DFT results

When Y6C3OS2 (space group C2/m) is calculated with r2SCAN meta-GGA, the intensity reflection coefficient at 450 nm is 28 %, the intensity reflection coefficient at 550 nm is 30 %, the intensity reflection coefficient at 633 nm is 31 % and the intensity reflection coefficient at 650 nm is 31 %.

When MgNb2Ir3 (space group P4/mmm, no. 123) is calculated with DFT (PBEsol), the atomic volume is 15.4 Å³ per atom.

We ran r²SCAN+D3(BJ) on C6H10S6 (space group C2, no. 5) (under 6 GPa pressure) and found that its calculated direct gap Eg,dir is 1.522 eV.

We ran HSE06 hybrid DFT on Fe2MoO6 (space group Pbcn, no. 60) and found that its calculated Eg^dir is 3.02 eV.

We ran r²SCAN with HSE06 band edges on a thulium substitutional on cadmium in ordered Mg0.25Cd0.75O (space group P-43m, no. 215) (remark: 4f levels left out) and found that its ε(+/0) − Ev is 1.80 eV and its donor ionization energy (+/0) is 0.03 eV.

We ran PET-OMat-S (machine-learned potential) on La2Ru4ZnGe3 (space group P-4m2) and found that its atomic volume is 18.9 Å³ per atom.

When Ag2HgI3Br (space group Cm, no. 8) is calculated with r²SCAN+rVV10, the formation enthalpy is -0.32 eV per atom.

When Ta5Zr (space group Cmmm, no. 65) is calculated with r2SCAN meta-GGA, the lowest zone-center optical phonon frequency (negative if imaginary) is 44.83 cm⁻¹.